Simulation summary

Crystal  Symmetry  Case  Functional  Remark  Result
GaN channel with an a-Al$_{0.9}$Ca$_{0.1}$O$_{1.45}$ dielectric  -  -  dielectric-dependent PBE0  a learned potential made the glass  calculated insulator band gap 7.079 eV
Li$_3$UO$_4$  I4/mmm  -  r2SCAN+U and HSE06  -  low-frequency dielectric constant 20.1
Ti$_3$SiN$_4$  Pm-3m  -  DFT-r2SCAN  -  electronic DOS at the Fermi energy 0.44 per eV per atom
SrCeVO$_4$  I4mm  -  r2SCAN+U shifted to the HSE06 gap  -  calculated E$_{onset}$ − E$_g$ 1.11 eV; direct absorption edge (α = 10 μm⁻¹) 3.71 eV
Ba$_2$MgPt$_4$Sn$_3$  P-4m2  -  DFT-r2SCAN  -  partial DOS of Ba 5d states at E$_F$ per eV and Ba atom 0.64; partial DOS of Pt 5d states at E$_F$ per eV and Pt atom 0.32; partial DOS of Sn 5s states at E$_F$ per eV and Sn atom 0.049; partial DOS of Sn 5p states at E$_F$ per eV and Sn atom 0.75
double perovskite Ca$_2$FeWO$_6$  P2$_1$/c  -  r2SCAN+U  -  average spin moment per Fe atom including induced moments 4 μ_B
LaCe$_2$In$_2$  Imm2  under uniaxial strain of -1.6% in the [100] direction  DFT-r2SCAN  -  N(E) within ~0.2 eV of E$_F$ 1.085 states/eV per atom; degree of spin polarisation around E$_F$ 44.44 %; largest local magnetic moment (spin contribution) 0.919 μ_B
CaLaCr$_2$O$_6$  Pmn2$_1$  -  r2SCAN+U  -  convex hull distance ΔE$_{hull}$ 23 meV per atom; calculated density 5.64 g/cc
amorphous Zn39In37Hf24 oxide  -  -  DFT-r2SCAN  a learned potential made the glass  dielectric constant κ (static) 16.297
FeCuZn$_3$  P2$_1$/m  -  DFT-r2SCAN  -  partial DOS of Fe 3d states at E$_F$ per eV and Fe atom 0.76; partial DOS of Cu 3d states at E$_F$ per eV and Cu atom 0.074; partial DOS of Zn 3d states at E$_F$ per eV and Zn atom 0.008
NaAgV2O4F4  P2/c  -  r2SCAN shifted to the HSE06 gap  -  direct absorption edge (α = 1 μm⁻¹) 3.15 eV; calculated E$_{onset}$ − E$_g$ 0.04 eV; direct absorption edge (α = 10 μm⁻¹) 3.17 eV; direct contribution to the absorption coefficient at 589 nm 0.00 per μm; limiting efficiency of a 0.5-micrometre-thick solar cell based on the direct absorption spectrum 3.1 %
LaLu$_6$In$_5$O$_{18}$  Cm  -  r2SCANh  -  calculated energy gap 3.17 eV
Tl3Ce3TiS8  R-3m  -  DFT-HSE06  -  calculated energy gap 1.30 eV
Cs$_3$RuO$_3$  Cmcm  -  DFT-HSE06  -  calculated E$_g$ (direct) 2.35 eV
Ag8In3  C2/m  -  DFT-r2SCAN  -  cell volume per atom 18.5 Å³/atom
Cu$_2$InAlSe$_4$  I-4  Mg$_\text{In}$  DFT-HSE06  -  (−/0) acceptor level above the valence band 0.08 eV; (−/0) acceptor level below the conduction band 1.39 eV
LiBeP  R-3m  -  DFT-PBEsol  -  lowest ω$_{opt}$(Γ) (< 0 if imaginary) 123.8 cm^-1; isotropic average of the lattice thermal conductivity tensor at 300 K 15.18 W/m·K; basal-plane (⊥ c) lattice thermal conductivity at T = 300 K 18.45 W/m·K; lattice thermal conductivity in the c direction at 300 K 8.628 W/m·K; orientation-averaged phonon thermal conductivity at 300 K for isotopically pure material 15.40 W/m·K; relative permittivity ε$_r$ (electronic contribution, averaged over directions) 7.830
NbSeSH  R3m  under uniaxial strain of -1.5% in the [11-20] direction  TM  -  hole eff. mass (directional harmonic avg.) 0.753 mₑ
C$_{14}$H$_{10}$Au$_2$CuN$_6$  P2$_1$/c  -  r2SCAN+rVV10  -  convex hull distance ΔE$_{hull}$ 299 meV per atom; E$_{coh}$ 5.07 eV/atom; calculated density 2.97 g/cc; energy of formation including the spin-orbit interaction 0.138 eV/atom
MgVSi$_2$O$_6$  C2/c  -  r2SCAN+U  -  largest local moment 2.22 μ_B; magnetization 0.00 T; FM stabilisation energy against the most favourable competing order -120.4 meV per magnetic atom
ZrPdSi  Pnma  -  HSE06 + spin-orbit coupling  -  300 K thermoelectric power (TEP) without doping -9 uV/K; 600 K thermoelectric power (TEP) without doping -9 uV/K; 900 K thermoelectric power (TEP) without doping -12 uV/K
Sc$_8$AsP$_3$Te$_4$  R-3m  -  DFT-r2SCAN  -  imaginary part of the interband dielectric function at 3 eV 9.0; imaginary part of the interband dielectric function at 5 eV 9.0
Ni$_7$P$_3$  R-3  -  DFT-r2SCAN  -  σ$_{abs}$/V for a small spherical nanoparticle in water at λ = 400–700 nm 18 μm²/μm³; σ$_{abs}$/V for a small spherical nanoparticle in water at λ = 700–1350 nm 5.4 μm²/μm³
CaHAt  P4/nmm  -  DFT-HSE06  -  calculated energy gap 3.60 eV